When bcc niobium metal is calculated with r2SCAN, the conventional cell volume is 35.99 Å³ and the number of atoms in the cell is 2.
We ran r2SCAN on Sn3AgPt4Sr2 (#115) and found that its unit cell volume is 227.9 Å³, its number of formula units Z is 1 and its volume per atom is 22.79 Å³.
When RhCoY3 (#11) is calculated with r2SCAN, the cell volume V is 232.0 Å³ and the number of formula units Z is 2.
When Ga3In2As5 (#160) is calculated with SevenNet-l3i5 (machine-learned potential), the conventional cell volume (hexagonal axes) is 784.1 Å³ and the number of atoms in the cell is 30.